DFT results

compound; space group; system; theory; remark; result
CoPd5As; P4/mmm; -; r²SCAN; -; net spin moment 0.4 μ_B/atom
Rb2BaCr2O8; R-3m; -; r²SCAN; -; "4p orbital population per Rb atom (occupied states) 6.0; rubidium 4p band centre (filled states only, valence band top at zero) -8.08 eV; 5p orbital population per Ba atom (occupied states) 5.9; barium 5p band centre (filled states only, valence band top at zero) -9.95 eV; 3d orbital population per Cr atom (occupied states) 3.9; chromium 3d band centre (filled states only, valence band top at zero) -3.24 eV"
CaAcAgTe3; P21/m; Ac on Ca's site, in the growth that favours it most; r2SCAN+rVV10 with HSE06 band edges; -; formation energy for E_F in the middle of the band gap 0.29 eV
CsCeHgBr6; #149; -; r2SCAN+rVV10; -; "energy above the hull (EAH) 78 meV/atom; cohesive energy (E_coh) 3.19 eV/atom; crystallographic density D_x 4.28 g/cc; formation enthalpy with spin-orbit coupling -1.547 eV/atom"
TaCr2; #227; -; r²SCAN; -; "Fermi-level DOS including spin-orbit effects 0.85 per eV per atom; atomisation energy per atom including spin-orbit effects 4.78 eV/atom"
Cs2Hg3I8; Cm; -; r2SCAN+rVV10 and r2SCAN; -; "frequency of the strongest IR mode 67 cm-1; absolute infrared intensity of the most intense band 93.8 km/mol; combined IR intensity of all vibrational modes 618 km/mol; max. polar LO freq. 162 cm-1"
Cu2Al2Te3Se; #5; -; r2SCAN and r2SCAN+rVV10; signs depend on the cell's orientation; "ionic Pockels coefficient r43 -0.37 pm/V; ionic Pockels coefficient r32 -0.31 pm/V; ionic Pockels coefficient r63 -0.29 pm/V; ionic Pockels coefficient r52 -0.23 pm/V; ionic Pockels coefficient r41 -0.17 pm/V; ionic Pockels coefficient r12 0.34 pm/V"
HgGa4P4Se; R3m; interstitial H, in the growth that favours it most; r2SCAN with HSE06 band edges; -; "formation energy at the VBM for charge state +1 0.82 eV; formation energy at the VBM for charge state -1 3.21 eV"
CoNiW2P4; #164; +3% shear strain between [0001] and [1-100]; PBEsol+DMFT; -; "largest screened d-shell local moment in the paramagnetic phase 0.089 Bohr magnetons; max. d-shell μ_inst 1.309 Bohr magnetons; quasiparticle mass enhancement factor m*/m_b 1.119"
Tutton salt Cs2Cr(SO4)2·6H2O; -; (10-2) face, outermost layer 2 H, subsurface O; r2SCAN+U; -; site-projected magnetic moment of the outermost Cr atoms 3.17 Bohr magnetons
AgSb(SO4)2; #148; -; r²SCAN; -; "m_e* (∥ ab) 0.64 mₑ; electron effective mass along c 0.80 mₑ"
ZnFeSnF6; C2; -; r2SCAN+U and HSE06; -; "largest longitudinal component of the piezoelectric stress tensor in any direction 1.38 C/m²; largest longitudinal piezoelectric charge coefficient 19.4 pC/N; highest piezoelectric d constant for shear deformation 40.1 pC/N; hydrostatic piezoelectric strain coefficient (magnitude) 14.3 pC/N; longitudinal g_max 127 mV m/N; maximum thickness-mode electromechanical coupling coefficient k_t² 15.8 %"
Sr2Co3O8; P-1; -; r2SCAN+U and HSE06; -; max. polar LO freq. 728 cm-1
MgPd2As; #63; -; r²SCAN; -; "free-carrier plasma energy without interband screening 4.54 eV; unscreened plasma energy (minimum over polarisation directions) 3.78 eV; lowest volume plasmon energy E_p 16.07 eV; localised surface plasmon Q factor (−ε_1/ε_2) for 633 nm light 0.24; percentage of solar radiation absorbed by an opaque slab 41 %; VLT (10 nm film) 35 %"
SrCaCrNbO6; Pc; -; r2SCAN+U; -; "Pugh ratio (K/G) 1.80; speed of sound (longitudinal) 7.78 km/s; shear wave velocity 4.40 km/s; mean sound velocity v_m 4.89 km/s; Debye temperature T_D 638 K; κ_L,min 1.8 W/mK"
MgPd2Cu; #123; -; GGA-PBEsol; -; "elastic modulus C13 113.8 GPa; elastic modulus C33 186.3 GPa; elastic modulus C44 87.66 GPa; unscreened plasma energy averaged over polarisation directions 5.213 eV; ω_p (basal plane) 5.455 eV; Drude ħω_p (c-axis component) 4.691 eV"
NbMoCN; #160; -; r²SCAN; -; "crystallographic density D_x 8.250 g/cc; mean distance to the closest neighbouring atom 2.140 Å; a-axis lattice constant 3.131 Å; lattice constant c 15.29 Å; average distance from the Mo site to its 6 nearest neighbors 2.232 Å"
rutile GeO2; #136; F–vacancy defect pair (F_O–V_O); HSE; -; "metastable (3+/2+) triple donor level above the valence band 2.46 eV; metastable (3+/2+) triple donor level below the conduction band 1.28 eV; metastable (2+/+) double donor level above the valence band 1.83 eV; metastable (2+/+) double donor level below the conduction band 1.91 eV"
Y2Ir4ZnSn3; #115; -; r²SCAN; -; density of states at the Fermi energy 0.54 per eV per atom
CuInO(PO4); #62; -; r²SCAN; -; "r.m.s. amplitude of vibration of phosphorus parallel to the a axis at 298 K 0.074 Å; root mean square displacement (RMSD) of P along the crystallographic b axis at 298 K 0.069 Å; rms displacement of P along c at 298 K 0.061 Å; r.m.s. amplitude of vibration of oxygen parallel to the a axis at 298 K 0.101 Å; root mean square displacement (RMSD) of O along the crystallographic b axis at 298 K 0.107 Å; rms displacement of O along c at 298 K 0.083 Å"
Ga2Al4N3As3; P3m1; -; GGA-PBEsol; -; atomic volume 16 Å³ per atom
ZnSiO3; #38; -; HSE; doubtful; harmonic average of the effective mass of holes over crystal directions 1.777 mₑ
CuAlS2; #115; S self-interstitial (S_i); DD-RSH-CAM; -; "(+/0) donor level above the valence band 0.29 eV; (+/0) donor level below the conduction band 3.22 eV; (0/-) acceptor level above the valence band 2.25 eV; (0/-) acceptor level below the conduction band 1.26 eV; (-/2-) double acceptor level above the valence band 2.61 eV; (-/2-) double acceptor level below the conduction band 0.90 eV"
ReSe2Cl12; #43; -; r2SCAN+rVV10; -; absolute value of the spin moment μ_S at the Re site (SOC included) 1.70 Bohr magnetons
PrGdZn2As2O2; P4mm; -; HSE; 4f levels left out; computed VBM–CBM gap 1.7 eV
CsAg3Se2; C2/m; holes; HSE06+SOC; -; "peak relaxation-time-normalized power factor at 300 K 9.8 ×10¹⁰ W/(m K² s); peak relaxation-time-normalized power factor at 600 K 18 ×10¹⁰ W/(m K² s)"
α-PbO2-type ZnF2; -; at 300 K; r²SCAN; -; "lattice thermal conductivity 5.1 W/mK; lattice contribution to thermal conductivity in the isotopically pure limit 5.2 W/mK; phonon thermal conductivity for a grain size of 100 nm 4.1 W/mK; lattice thermal diffusivity 1.6 mm²/s; volumetric specific heat at constant volume 3.17 MJ/(m³ K); C_v-weighted anharmonic phonon linewidth as % of frequency 3.2"
VNi4Pt3; #139; -; r2SCAN+SOC; -; m_L(V) with spins along the a direction -0.008 Bohr magnetons
RbKSnCl4; #107; -; r2SCAN+rVV10; -; "average Rb Bader charge 0.89 e; average K Bader charge 0.89 e; average Sn Bader charge 1.32 e; average Cl Bader charge -0.78 e"
C7H5ClO2Os; #14; -; r2SCAN+rVV10; -; "energy above the hull (EAH) 252 meV/atom; cohesive energy (E_coh) 5.33 eV/atom; crystallographic density D_x 2.94 g/cc; formation enthalpy with spin-orbit coupling -0.252 eV/atom"
amorphous 36.1Nb2O5-36.7BaO-27.2SiO2 (mol%); -; -; r2SCAN with HSE06's shift; a learned potential made the glass; "computed band gap energy by the Tauc method 4.523 eV; optical constant n at 633 nm 1.902"
Ba2ZnF6; #139; O atom occupying a F lattice site (O_F), site 4c at 0 0.5 0; HSE; -; "(+/0) donor level above the valence band 0.95 eV; (+/0) donor level below the conduction band 6.38 eV; (0/-) acceptor level above the valence band 2.55 eV; (0/-) acceptor level below the conduction band 4.78 eV"